Computed values

r2SCAN+rVV10 gives C8H8Cl2CuN4O8 [No. 15] a net magnetic moment per formula unit of 0.00 μB.

DFT (r2SCAN) gives Na5Ba2Sb3 [No. 139] a net magnetic moment per formula unit of 0.00 μB.

r2SCAN+rVV10 predicts that K3TlPu2Se6 [No. 12] has a net magnetic moment per formula unit of 8.00 μB.

r2SCAN+U predicts that La3YCu2O8 [No. 99] has a net magnetic moment per formula unit of 0.00 μB.

DFT (r2SCAN) gives Ag2Au8In [No. 12] a net magnetic moment per formula unit of 0.00 μB.

DFT (r2SCAN) gives Y3ZnC [No. 63] a net magnetic moment per formula unit of 0.82 μB.

WC predicts that full-Heusler MnRu2Sn (remark: not the ground state) has a net magnetic moment per formula unit of 3.09 μB.

r2SCAN+U predicts that FePaO4 [No. 109] has a net magnetic moment per formula unit of 0.00 μB.

DFT (r2SCAN) gives AuMo2CO2 [P-6m2] a net magnetic moment per formula unit of 0.00 μB.

r2SCAN+rVV10 gives AgCu2AsSe4 [No. 121] a net magnetic moment per formula unit of 0.00 μB.

r2SCAN+rVV10 predicts that SrEuAuBi [F-43m] has a net magnetic moment per formula unit of 7.0 μB.

r2SCAN+rVV10 gives CaZn2 [No. 74] a net magnetic moment per formula unit of 0.00 μB.

r2SCAN+rVV10 gives CsAu2Bi [No. 129] a net magnetic moment per formula unit of 0.00 μB.

DFT (r2SCAN) predicts that Ag4CoO4 [No. 137] (remark: the magnetic order is undecided) has a net magnetic moment per formula unit of 4.90 μB.

TM gives FeIrPtGa [No. 216] (remark: another spin order may be lower) a net magnetic moment per formula unit of 3.51 μB.

r2SCAN+rVV10 predicts that CaCd2O3 [Imm2] has a net magnetic moment per formula unit of 0.00 μB.

DFT (r2SCAN) gives UAs2 [No. 129] a net magnetic moment per formula unit of 0.00 μB.

optB86b-vdW gives 2H-TaSe2 a net magnetic moment per formula unit of 0.00 μB.

DFT-PBE gives PtFe [Pm-3m] (remark: not the ground state) a net magnetic moment per formula unit of 3.44 μB.

DFT (r2SCAN) predicts that HfNb2S3 [P-62m] has a net magnetic moment per formula unit of 0.00 μB.

hybrid DFT (HSE06) gives Cu2MnGeS2Te2 [No. 5] (remark: other calculations of this phase find no net moment) a net magnetic moment per formula unit of 5.00 μB.

r2SCAN+rVV10 predicts that Cs4NpCl7 [C2/m] has a net magnetic moment per formula unit of 0.00 μB.

DFT (LDA) predicts that Li6CoBi2 [No. 189] (remark: another spin order may be lower) has a net magnetic moment per formula unit of 0.96 μB.

r2SCAN+D4 gives TeO2 [No. 60] a net magnetic moment per formula unit of 0.00 μB.